DFT results

| Formula | Symmetry | Method | Result |
|---|---|---|---|
| HfPdPb | F-43m | DFT (r2SCAN) | volume of the conventional unit cell (12 atoms) 263.2 Å³; volume per atom 21.93 Å³ |
| KAgZn3S3O | Cm | DFT (PBEsol) | unit cell volume 347.6 Å³; number of atoms in the cell 18 |